Calculated properties

Compound & Space group & Theory & Result \\
\hline
ferroelectric LiTaO3 & - & r2SCAN & conventional cell volume (hexagonal axes, 30 atoms) 315.3 Å³ \\
LaAgO & P4/nmm & r2SCAN+D3(BJ) & unit cell volume (6 atoms) 125.3 Å³ \\
ScIn3AlN5 & R3m & SevenNet-0 (machine-learned potential) & conventional cell volume (hexagonal axes) 441.5 Å³; number of formula units Z 3 \\
potassium lithium cobalt hydride (K2LiCoH6) & Fm-3m, no. 225 & r2SCAN+rVV10 & conventional cell volume 438.0 Å³; number of formula units Z 4; volume per atom 10.95 Å³ \\